Computed values

## Sc3AlInN5 (space group #63)
r²SCAN results
unit cell volume: 446.3 Å³
number of formula units Z: 4
volume per atom: 11.16 Å³

## Pb4Cd3Te2SSe4 (space group #8)
GGA-PBEsol results
volume of the unit cell: 756.9 Å³
number of formula units Z: 2

## CrRu2Pb (space group R-3m)
SevenNet-l3i5 (machine-learned potential) results
unit-cell volume (hexagonal axes): 191.4 Å³
number of formula units Z: 3

## AlN
PET-MAD-S 1.6 (machine-learned potential) results
volume of the conventional unit cell (4 atoms): 41.63 Å³

## Sr2PtO2S2 (space group Imm2)
vdW-DF-C09 results
cell volume V (14 atoms): 260.4 Å³

## VAu3 (space group #123)
r²SCAN results
volume of the conventional unit cell (4 atoms): 67.36 Å³

## FeBe3 (space group #123)
r2SCAN-L results
remark: not the ground state; doubtful: it relaxed to a cell whose proportions differ from the given one's by over 8%
volume of the conventional unit cell (Z = 1): 33.99 Å³
volume per atom: 8.497 Å³

## RbKSe6 (space group #12)
r²SCAN results
cell volume: 514.9 Å³
number of formula units Z: 2
volume per atom: 32.18 Å³

## LaRhPtGeSi (space group #129)
r²SCAN results
conventional cell volume (10 atoms): 184.2 Å³

## Nb2CrRu3 (space group #166)
PET-OMat-S (machine-learned potential) results
conventional cell volume (hexagonal axes, 18 atoms): 273.5 Å³

## ScGaAl2N4 (space group #99)
GGA-PBEsol results
unit-cell volume: 75.24 Å³
number of formula units Z: 1

## BeIn2O4 (space group #62)
r²SCAN results
volume of the conventional unit cell: 330.1 Å³
number of atoms in the cell: 28